Ag$_3$BiSe$_4$ (space group P$\bar{4}$3m, #215) was studied in r²SCAN, where its conventional cell volume equals 226.2 Å³ and its number of formula units Z equals 1.
Pb5S3Se2 (space group C2/m) was studied in r²SCAN, where its conventional cell volume equals 555.2 Å³ and its number of formula units Z equals 2.